First-principles data

SnH₄ (tin tetrahydride) (C2/c) | optB86b-vdW | volume of the conventional unit cell (20 atoms) 311.0 Å³
orthorhombic copper metagermanate | MACE-MPA-0+D3(BJ) (machine-learned potential) (remark: not the ground state) | volume of the conventional unit cell 120.2 Å³ | number of formula units Z 2
wurtzite cadmium(II) selenide (P6₃mc) | rSCAN | volume of the conventional unit cell 114.8 Å³ | number of atoms in the cell 4
Ag2 Cs1 Rb3 Te4 Tl2 (Pm) | LDA | volume of the conventional unit cell 424.4 Å³ | number of formula units Z 1
Ag2 Ca1 Se4 Te1 (Imma) | r²SCAN | volume of the conventional unit cell 764.7 Å³ | number of atoms in the cell 32 | volume per atom 23.90 Å³
cubic perovskite potassium trifluoronickelate | PET-OMat-S (machine-learned potential) (remark: not the ground state) | volume of the conventional unit cell (Z = 1) 67.33 Å³
Cs2 H4 Zn1 (I4/mmm) | OFR2 | volume of the conventional unit cell 246.2 Å³ | number of formula units Z 2
Li1 N1 Se1 Th1 (R3̄m) | PBEsol | volume of the conventional unit cell (hexagonal axes) 445.8 Å³ | number of atoms in the cell 24
Cu1 Ru1 Ta1 Ti1 (P4mm) | PBEsol | volume of the conventional unit cell (4 atoms) 58.10 Å³
Nb2NiAl3 (R-3m) | r²SCAN | volume of the conventional unit cell (hexagonal axes) 266.7 Å³ | number of formula units Z 3
C1 Hf2 N2 Zr1 (I4/mmm) | PBE | volume of the conventional unit cell 144.2 Å³ | number of formula units Z 2
Mo1 O4 Pb1 (P2₁3) | PBEsol | volume of the conventional unit cell 392.4 Å³ | number of formula units Z 4